DFT results

When trigonal B6 Ta1 in P3m1 is calculated with DFT (r2SCAN), the mean atomic volume is 9 Å³/atom.